Computed values

1. Ba2SrV6O18 [C222]: PBE+U total magnetic moment 0.00 μB/formula unit